DFT results

When AgZn2AlSO3 (Cm) is calculated with r2SCAN+D4, the volume of the unit cell is 218.7 Å³, the number of formula units Z is 2 and the volume per atom is 13.67 Å³.
We ran BEEF-vdW on Ti2CPb (#12) and found that its volume of the unit cell (8 atoms) is 128.9 Å³ and its volume per atom is 16.12 Å³.
We ran MACE-MPA-0 (machine-learned potential) on AuNi3 (Pm-3m) and found that its volume of the unit cell is 50.70 Å³ and its number of atoms in the cell is 4.
When ThIr3Ge2 (#191) is calculated with r2SCAN+rVV10, the volume of the unit cell (6 atoms) is 104.0 Å³.
When HfS3 (#11) is calculated with PBE+D3(BJ), the volume of the unit cell (8 atoms) is 158.7 Å³.
We ran DFT (r2SCAN) on SrBe2CrN4 (#159) and found that its volume of the unit cell (16 atoms) is 192.5 Å³ and its volume per atom is 12.03 Å³.
We ran DFT (r2SCAN) on Fe5Co24 (#217) and found that its volume of the unit cell is 639.2 Å³, its number of formula units Z is 2 and its volume per atom is 11.02 Å³.
When LiClF (#2) is calculated with r2SCAN+rVV10, the volume of the unit cell (Z = 2) is 97.98 Å³.